According to r2SCAN, KCaBO3 (space group #15) has a magnetic moment of 0.00 μB/formula unit.
According to PBEsol, ThCuGa (space group #109) has a magnetic moment per formula unit of 0.00 μB.
At the r²SCAN+rVV10 level, Tl4GaSi3Te9 (space group #166) shows a magnetic moment of 0.00 μB per formula unit.
At the r²SCAN+U level, ZrVO4 (space group #15) shows a total magnetic moment of 0.00 μB per formula unit.
According to r2SCAN, double perovskite tricalcium tungstate has a net moment per formula unit of 0.00 μB.
At the r2SCAN level, TlPuO(AsO4) (space group #15) shows a magnetic moment per formula unit of 4.0 μB.
At the r²SCAN+rVV10 level, KTlNbCl6 (space group P-31c) shows a total spin moment of 1.00 μB per formula unit.
According to r²SCAN+U+rVV10, KV3Si6O17 (space group Cc) has a total magnetic moment of 0.00 μB/formula unit.
At the r2SCAN level, KSrPdH4 (space group #107) shows a magnetic moment of 0.00 μB/formula unit.
According to HSE06, orthorhombic Cu2GeSe3 (space group Imm2) has a total spin moment per formula unit of 0.00 μB.
At the r²SCAN+U level, Fe2AlSb3O12 (space group #65) shows a magnetic moment per formula unit of 0.00 μB.
At the PBEsol level, HfIrGa (space group #189) shows a total magnetic moment of 0.00 μB per formula unit.
At the HSE06 level, Li2Zn3Ti6O16 (space group #4) shows a magnetic moment of 0.00 μB/formula unit.
At the r2SCAN level, epsilon-hafnium dihydride (space group #139) shows a total magnetic moment per formula unit of 0.00 μB.
At the r2SCAN level, Ba2SrCr2O7 (space group #139) (remark: another spin order may be lower) shows a magnetic moment of 4.00 μB per formula unit.
At the PBE level, MgTaB4 (space group #191) shows a magnetic moment of 0.00 μB per formula unit.
At the r2SCAN level, K8HfTi3O12 (space group #38) shows a magnetic moment per formula unit of 0.00 μB.
According to r2SCAN, Ti5Mn4 (space group #139) (remark: the magnetic order is undecided) has a total spin moment of 0.00 μB per formula unit.
At the r2SCAN level, La3Ga2AlCr2O12 (space group #142) shows a total magnetic moment of 0.00 μB/formula unit.
According to PBEsol, Hf4Co2CuRh (space group #123) (remark: another spin order may be lower) has a magnetic moment of 0.61 μB/formula unit.
According to r²SCAN+rVV10, MnTiTe2 (space group #194) has a net magnetic moment of 0.00 μB/formula unit.
At the LDA (VWN) level, CrCu2Pd (space group #225) (remark: not the ground state) shows a net moment of 3.82 μB/formula unit.
At the PBEsol level, DyCuPb (space group P4222) (remark: another spin order may be lower) shows a net moment of 4.72 μB/formula unit.
According to vdW-DF, TaCo6Ti5 (space group #65) has a total spin moment of 5.85 μB per formula unit.